| crystal | symmetry | system | method | result |
|---|---|---|---|---|
| Be1 S1 | P42/mnm, No. 136 | T = 600 K | r²SCAN | lattice thermal conductivity κ_L of an individual 100 nm crystallite along the a axis 14 W/m·K; single-grain lattice thermal conductivity κ_l (b axis, 100 nm grain) 14 W/m·K; phonon thermal conductivity in the c direction inside one 100 nm grain 24 W/m·K |
| Lu1 Ru1 Zn4 | F-43m, No. 216 | - | r²SCAN | a-axis length 7.098 angstrom; density ρ 9.985 g/cm3; avg. NN distance r_NN 2.636 angstrom |
| TaVMoRu | F-43m | - | r²SCAN | density of electronic states g(E) within roughly 0.2 eV on either side of the Fermi level 0.409 states/eV per atom; unscreened plasma energy averaged over polarisation directions 3.431 eV; orientationally averaged ρλ figure of merit 20.20 10⁻¹⁶ Ω m² |
| Ru1 Sc2 Si2 | P4/mbm, No. 127 | - | GGA-PBEsol | ΔH_f -0.92 eV atom⁻¹ |
| K1 Mo3 Te3 | P63/m, No. 176 | - | r2SCAN+rVV10 | V/N 26.4 Å³/atom |
| Si (001) | P21/m, No. 11 | film thickness: 15.7 Å, termination: H | GGA-PBEsol | γ (relative to bulk and molecular H2) 0.178 J/m² |
| Al2 Cu3 Ga1 Se6 | C2, No. 5 | copper-site iron, at (0, 0, 0), Wyckoff 2a | r2SCAN with HSE06 band edges | (0/+) CTL above the VBM 1.05 eV; donor ionization energy (0/+) 0.86 eV |
| C4 Cr1 V3 | P4/mmm, No. 123 | - | r²SCAN | incompressibility 326 GPa |